Simulation summary

cubic barium lanthanum iron oxide (Ba2LaFeO6) [Fm-3m, No. 225]
functional: BLYP
remark: not the ground state
highest spin moment of any atom: 2.443 μ_B

NbS2Br2 [C2/m]
functional: r2SCAN+rVV10
elastic shear modulus: 15.6 GPa
modulus of elasticity in tension: 39.1 GPa
ν: 0.26
density ρ: 4.33 g cm⁻³
K: 21.6 GPa
universal anisotropy: 5.1

rhombohedral Ba8Pd3Cu intermetallic [R-3m, No. 166]
functional: r2SCAN+rVV10
μ0M: 0.018 T
spin polarization at EF: 33 %

monoclinic Cs2GeSe2S [C2/m, No. 12]
functional: r2SCAN+rVV10
elastic shear modulus: 7.0 GPa
modulus of elasticity in tension: 18.3 GPa
ν: 0.31
density ρ: 4.06 g cm⁻³
K: 15.4 GPa
universal anisotropy: 3.4

LaRh2SbP [P4/nmm]
functional: r²SCAN
volume-normalized absorption cross section of a small nanosphere in water (400–700 nm): 16 μm²/μm³
volume-normalized absorption cross section of a small nanosphere in water (700–1350 nm): 6.3 μm²/μm³

BaP3 [C2/m], electrons
functional: HSE06 + spin-orbit coupling
thermopower at 600 K for a doping level of 1e+18 cm⁻³: -527 μV K⁻¹
thermopower at 600 K for a doping level of 1e+19 cm⁻³: -330 μV K⁻¹
thermopower at 600 K for a doping level of 1e+20 cm⁻³: -144 μV K⁻¹

tetragonal RbMg4P2Bi [P4/mmm, No. 123]
functional: PET-OMat-S (machine-learned potential)
lowest zone-centre optic mode frequency (negative when imaginary): 19.10 1/cm

AgMnSbO4F2 [Immm]
functional: r2SCAN+U+rVV10
density ρ: 4.57 g cm⁻³
decomposition energy (negative if stable): 226 meV per atom

1L Sb2Te3 supported on PtTe2
functional: r2SCAN+rVV10
work of adhesion W_adh for rigid separation: 0.281 J/m²
sheet-to-surface distance: 3.41 angstrom
work function Φ of the contact: 4.42 eV
vacuum-level shift ΔE_vac upon sheet adsorption: -0.0451 eV

wurtzite CdS [P63mc], electrons
functional: r2SCAN + spin-orbit coupling
thermopower at 300 K for a doping level of 1e+18 cm⁻³: -263 μV K⁻¹
thermopower at 300 K for a doping level of 1e+19 cm⁻³: -100 μV K⁻¹
thermopower at 300 K for a doping level of 1e+20 cm⁻³: -27 μV K⁻¹

hexagonal cesium vanadium bromide (Cs3V2Br9) [P63/mmc, No. 194]
functional: r2SCAN+U+rVV10
valence-band effective DOS at 300 K: 2.1e+20 cm⁻³
VB1–VB2 splitting in the spin channel of the VBM: 0.00 eV
energy distance to the opposite-spin VBM: 0.46 eV

tetragonal zirconium vanadium germanide (ZrVGe) [P4/nmm, No. 129]
functional: r²SCAN
remark: metallic, and in good metals electrons carry most of the heat
bulk/shear modulus ratio: 1.68
longitudinal sound velocity: 5.94 km/s
shear wave velocity: 3.43 km/s
Debye velocity: 3.80 km/s
Debye temperature: 440 K
κ_min: 1.1 W m-1 K-1

argutite (GeO2), F-N pair (F_{O}–N_{O})
functional: HSE06
remark: F_O–N_O(+4) may not be converged
metastable (5+/4+) transition level above the valence band: 0.02 eV
metastable (5+/4+) transition level below the conduction band: 3.72 eV
metastable (4+/3+) transition level above the valence band: 0.52 eV
metastable (4+/3+) transition level below the conduction band: 3.22 eV

B2 ScRu
functional: WC
bulk elastic modulus: 160 GPa

tetragonal CuGa3As2Te2 [P-4m2, No. 115]
functional: HSE06
calculated Eg: 0.93 eV

titanite-type CaGe2O5(100) [C2/c, No. 15], O termination above O and CaGe2O
functional: r²SCAN
E_surf: 0.68 J/m²

hexagonal cesium neptunium oxide (CsNp3O9) [P6/mmm, No. 191]
functional: r²SCAN
conduction-band effective mass: 2.80 m0

tetragonal cesium yttrium fluoride (Cs3YF6) [I4/mmm, No. 139]
functional: r2SCAN + spin-orbit coupling
r2SCAN gap with SOC: 6.06 eV

rhombohedral Pb8Si7C [R3m, No. 160]
functional: PET-OMat-S (machine-learned potential)
lowest zone-centre optic mode frequency (negative when imaginary): 14.07 1/cm

InAlP (68.75% In)/In0.625Al0.375As0.1875P0.8125 heterojunction, pseudomorphic on InP(001)
functional: HSE06 + spin-orbit coupling
Ec(In0.625Al0.375As0.1875P0.8125) - Ec(In0.6875Al0.3125P): -0.003 eV
Ev(In0.6875Al0.3125P) - Ev(In0.625Al0.375As0.1875P0.8125): -0.044 eV
calculated band gap of In0.6875Al0.3125P: 1.835 eV
calculated band gap of In0.625Al0.375As0.1875P0.8125: 1.788 eV

h-MgO [P63/mmc, No. 194], p-type transport
functional: r2SCAN + spin-orbit coupling
thermopower at 300 K for a doping level of 1e+18 cm⁻³: 521 μV K⁻¹
thermopower at 300 K for a doping level of 1e+19 cm⁻³: 325 μV K⁻¹
thermopower at 300 K for a doping level of 1e+20 cm⁻³: 146 μV K⁻¹
thermopower at 300 K for a doping level of 1e+21 cm⁻³: 47 μV K⁻¹

monoclinic lanthanum ruthenium silicide (La2RuSi2) [C2/m, No. 12]
functional: r²SCAN
remark: metallic, and in good metals electrons carry most of the heat
Debye temperature: 285 K
κ_min: 0.63 W m-1 K-1

YCoC2 [Cmcm]
functional: r²SCAN
real part of the relative permittivity at 633 nm: 5.4
ε2 at 633 nm: 17

monoclinic scandium vanadium oxide (ScVO4) [C2/c, No. 15], substitutional Ti impurity at the Sc site, 1 in 4
functional: r²SCAN
unit-cell edge length a: 6.500 angstrom
b-axis lattice constant: 10.50 angstrom
unit-cell edge length c: 4.754 angstrom
doped-site bond distance d_avg, averaged over the 8 nearest neighbours: 2.123 angstrom
relative change in volume per atom: -3.367 %

monoclinic ZnFeSi2O6 [C2/c, No. 15], at 600 K
functional: r2SCAN+U
50% thermal conductivity accumulation frequency: 73 1/cm
90% thermal conductivity accumulation frequency: 517 1/cm

monoclinic Dy4Si3S12 [P21/c, No. 14]
functional: r²SCAN
mean net atomic charge of Dy from Bader analysis: 2.00 e
mean net atomic charge of Si from Bader analysis: 2.73 e
mean net atomic charge of S from Bader analysis: -1.35 e

cubic Li2PdGa intermetallic [F-43m, No. 216]
functional: r²SCAN
elastic shear modulus: 30.2 GPa
modulus of elasticity in tension: 79.8 GPa
ν: 0.32
density ρ: 5.71 g cm⁻³
K: 75.0 GPa
universal anisotropy: 3.3

Fm-3m MgO (100)/I4/mmm CaO2 (001) stack
functional: r2SCAN+rVV10
separation work: 0.467 J/m²
shortest interfacial contact distance: 2.67 angstrom
interface dipole potential step ΔV: -0.106 eV

Mn2Pd3O8 [C2/m]
functional: HSE06
maximum absolute site-projected moment within Mn spheres: 4.04 μ_B

trigonal Sn4Pb2STe5 [P3m1, No. 156], +3% uniaxial strain along [11-20], other dimensions held
functional: MACE-MPA-0 (machine-learned potential)
strain energy: 3.683 meV per atom
uniaxial tensile stress (negative in compression): 1.443 GPa

triclinic Ag2InAlS2Se2 [P1, No. 1]
functional: PBEsol
lowest zone-centre optic mode frequency (negative when imaginary): 28.27 1/cm

cubic calcium copper tin oxide (CaCu3Sn4O12) [Im-3, No. 204]
functional: r²SCAN
total magnetic moment per atom: 0.15 μ_B/atom